Pd2 Rh2 Sb4 Sr3 (P-3m1), 121Sb Mössbauer parameters by r²SCAN+rVV10 => mean isomer shift against InSb 1.45 mm/s
RbSb2 (C2/m), 121Sb Mössbauer spectrum by r²SCAN+rVV10 => mean isomer shift against InSb -1.16 mm/s
Sb3 Se2 Te2 (C2/m), 121Sb Mössbauer parameters by r²SCAN+rVV10 => mean isomer shift against InSb -6.00 mm/s
O6 Sb2 Ti1 Zn1 (P1), 121Sb Mössbauer parameters by DFT-r2SCAN => mean isomer shift against InSb -5.37 mm/s
Fr2 Pt1 Sb1 (Amm2), 121Sb Mössbauer parameters by r²SCAN+rVV10 => mean isomer shift against InSb 0.70 mm/s
Cu1 Pt3 Sb4 Sr2 (P-4m2), 121Sb Mössbauer parameters by DFT-r2SCAN => mean isomer shift against InSb 0.48 mm/s
Co3 Cu1 Sb12 (R-3), 121Sb Mössbauer parameters by DFT-r2SCAN => mean isomer shift against InSb -1.07 mm/s